First-principles data

NbTi3O8 (P63mc) by r2SCAN => volume of the unit cell 282.2 Å³, number of atoms in the cell 24, volume per atom 11.76 Å³
BaLa₂ZnSe₅ (I4/mcm) by r2SCAN => cell volume V (36 atoms) 988.7 Å³
Ba₃Zn₂Al (C2/c) by r2SCAN => cell volume (Z = 4) 850.6 Å³
HfZrPdN (Cmcm) by r2SCAN => cell volume V 243.2 Å³, number of formula units Z 4
MgBeZn₄Se₆ (P3m1) by PBEsol+U => volume of the conventional unit cell 258.5 Å³, number of formula units Z 1, volume per atom 21.54 Å³
Hf2Nb2CN3 (P-3m1) by SevenNet-0 (machine-learned potential) => unit cell volume 92.52 Å³, number of atoms in the cell 8
AgBi₂ (P3̄m1) by vdW-DF2 => unit cell volume 99.35 Å³, number of formula units Z 1, volume per atom 33.12 Å³
AlGaB₄ (C2/m) by SevenNet-l3i5 (machine-learned potential) => volume of the conventional unit cell 434.1 Å³, number of formula units Z 8
UNb₃ (Fm3̄m) by r2SCAN => cell volume V 301.8 Å³, number of formula units Z 4
Sc₄N₃ (R3̄m) by r2SCAN => unit-cell volume (hexagonal axes) 280.6 Å³, number of atoms in the cell 21
TaNb3As2P2 (Cm) by HSE03+SOC => conventional cell volume (16 atoms) 263.3 Å³
Ga2TeS5 (P1) by r2SCAN+rVV10 => cell volume 203.8 Å³, number of formula units Z 1
antifluorite Mg₂Si by PET-MAD-S 1.6 (machine-learned potential) => unit cell volume (Z = 4) 253.6 Å³
Ga2Al2SiO8 (Cm) by PBEsol => unit cell volume 261.7 Å³, number of atoms in the cell 26
RbMn₃VO₉ (P6̄c2) by PBE+U => cell volume 457.2 Å³, number of formula units Z 2
Nb₃Sb (Pm3̄n) by PBEsol => volume of the conventional unit cell (Z = 2) 143.0 Å³, volume per atom 17.87 Å³